First-principles data

Ca2InBi6 (space group C2/m) by r²SCAN+rVV10 => shear modulus 14.4 GPa, Young's modulus 38.1 GPa, Poisson ratio 0.32, density 8.65 g/cm³, hydrostatic bulk modulus 31.9 GPa, universal anisotropy index 3.6
double perovskite Cs2NaScF6 by r²SCAN (remark: The zero-point shift is larger than 1.5 eV, far beyond any that we have tested, so it's doubtful) => Frohlich binding (hole) 914 meV, Frohlich binding (electron) 704 meV
SrPd5Sb3 (space group Cmcm) by r²SCAN => states at Fermi level with spin-orbit coupling 0.40 per eV per atom
VPt (space group P4/mmm) by LDA => lowest optical phonon at the zone centre (negative if imaginary) 178.4 cm⁻¹
LaInO3(100) covered by Ni(111) by r²SCAN+rVV10 (remark: this method failed a lab check: a work of adhesion's change between two substrates) => work of separation 1.77 J/m², work of adhesion (at most twice the metal's surface energy) 1.77 J/m², contact angle 106 degrees
cryolite-type sodium yttrium chloride by r²SCAN+rVV10 => mean Bader basin volume (Na) 9.6 Å³, mean Bader basin volume (Y) 13.7 Å³, mean Bader basin volume (Cl) 33.5 Å³
I-copper tungsten selenide by r²SCAN+rVV10 => highest phonon frequency 308 cm-1, highest longitudinal phonon frequency at gamma 308 cm-1, mean phonon frequency 160 cm-1, Debye temperature of the mean phonon frequency 308 K, widest phonon gap 59 cm-1, zero point energy 29.8 meV/atom
Ni6IrPd (space group P4/mmm) by r²SCAN+SOC => spin magnetisation 0.77 T
Ti2MoP2 (space group P4/mbm) by r²SCAN => electrons per atom (filled shells, Ti 3d) 3.0, band centre from the Fermi level (filled shells, Ti 3d) -2.68 eV, electrons per atom (filled shells, Mo 4d) 5.5, band centre from the Fermi level (filled shells, Mo 4d) -2.79 eV, electrons per atom (filled shells, P 3p) 3.6, band centre from the Fermi level (filled shells, P 3p) -5.18 eV
HfZrO4 (space group P-1), at 600 K by r²SCAN => lattice thermal conductivity (a) 4.9 W/(m K), lattice thermal conductivity (b) 5.5 W/(m K), lattice thermal conductivity (c) 4.5 W/(m K)
Rb3K3Te2SSe3 (space group R3) by PET-OMat-S (machine-learned potential) => bulk modulus 13 GPa
BaIn3NbMo11S12 (space group Pm) by r²SCAN+rVV10 => energy of formation -0.76 eV/atom
corundum-type Mg4Ta2O9, ε_biax = +3% in the (11-20) plane by r²SCAN0 => theoretical band gap 7.01 eV
V2W2Mo5 (space group P-1) by r²SCAN => width of hyperbolic range 0.00 eV, mean interband ε2 from 800 to 2500 nm 38
MgV2Se4 (space group C2/m) by r²SCAN => effective density of valence states at 300 K 7.2e+19 per cm³, distance to the next valence band of its spin 0.31 eV, distance to the valence top of the other spin 0.40 eV
K2AgCl2F2 (space group Cmce) by r²SCAN => electrons per atom (filled shells, K 3p) 6.0, band centre from the valence band top (filled shells, K 3p) -12.03 eV, electrons per atom (filled shells, Ag 4d) 9.4, band centre from the valence band top (filled shells, Ag 4d) -3.03 eV, electrons per atom (filled shells, Cl 3p) 5.6, band centre from the valence band top (filled shells, Cl 3p) -1.94 eV
Zn3MoO6 (space group R3), -1% biaxial strain in the (0001) plane by PBEsol => volume 10.6 Å³/atom
Cu2IrO6 (space group Pnnm) by r²SCAN => field gradient Vzz (Cu) -9.58 ×10²¹ V/m², field gradient's asymmetry (Cu) 0.00, quadrupole coupling size (Cu) 50.9 MHz, highest NQR line (Cu) 25.5 MHz
Cs2MnBr6, (111) film, about 12 Å thick (on the ordered crystal's own axes), with K for the outermost Cs by PBEsol+DMFT => largest lasting moment of a d shell in the paramagnet 3.373 μB, largest instantaneous moment of a d shell 3.580 μB
CuPt4 (space group Fmmm) by HSE06 => volume 14.5 Å³/atom
TaCo3Ga2 (space group P4/mmm) by r²SCAN => nearest neighbours (Co–Ga) 2.50 Å, nearest neighbours (Ta–Co) 2.64 Å
Sr3Sc2O6 (space group I4/mmm) by r²SCAN => shear modulus 55 GPa, Young's modulus 141 GPa
calcium bismuth tantalate (CaBi2Ta2O9) (space group Cmc21), Pb_Bi defect, under the most favorable growth conditions for the defect by r²SCAN with HSE06 band edges => formation energy with Fermi level at valence band top (charge 0) 1.21 eV, formation energy with Fermi level at valence band top (charge -1) 2.32 eV
TlNiS (space group P21/c) by r²SCAN+rVV10 => sunlight absorbed by an opaque piece 54 %, daylight through a 10 nm film 29 %, width of hyperbolic range 0.00 eV, mean interband ε2 from 800 to 2500 nm 22